{"formula": "Ca-Y-Al compound Ca2YAl", "sg": "P4mm, no. 99", "xc": "r²SCAN", "width of the photon-energy range with hyperbolic dispersion [eV]": 0.00, "mean interband ε″ (800–2500 nm)": 39}
{"formula": "Y-Pd-In compound YPd6In5", "sg": "Cmmm, no. 65", "xc": "r²SCAN", "width of the photon-energy range with hyperbolic dispersion [eV]": 0.00, "mean interband ε″ (800–2500 nm)": 30}
{"formula": "Ba-Pd-Ag compound Ba3Pd2Ag7", "sg": "R-3m, no. 166", "xc": "r²SCAN", "width of the photon-energy range with hyperbolic dispersion [eV]": 0.00, "mean interband ε″ (800–2500 nm)": 36}
{"formula": "Y-Rh-Bi compound YRhBi2", "sg": "P4/nmm, no. 129", "xc": "r2SCAN+rVV10", "width of the photon-energy range with hyperbolic dispersion [eV]": 0.00, "mean interband ε″ (800–2500 nm)": 41}
{"formula": "Sr-Ir-Zn-Sn compound Sr2IrZn3Sn4", "sg": "P-4m2, no. 115", "xc": "r²SCAN", "width of the photon-energy range with hyperbolic dispersion [eV]": 0.00, "mean interband ε″ (800–2500 nm)": 30}
{"formula": "CaYZn4", "sg": "Immm", "xc": "r²SCAN", "width of the photon-energy range with hyperbolic dispersion [eV]": 0.00, "mean interband ε″ (800–2500 nm)": 46}
{"formula": "Ca-Au-Zn compound Ca6Au5Zn", "sg": "Immm, no. 71", "xc": "r²SCAN", "width of the photon-energy range with hyperbolic dispersion [eV]": 0.00, "mean interband ε″ (800–2500 nm)": 7.4}
{"formula": "Sr-Rh-In-Ga compound Sr2Rh4InGa3", "sg": "P-4m2, no. 115", "xc": "r²SCAN", "width of the photon-energy range with hyperbolic dispersion [eV]": 0.00, "mean interband ε″ (800–2500 nm)": 43}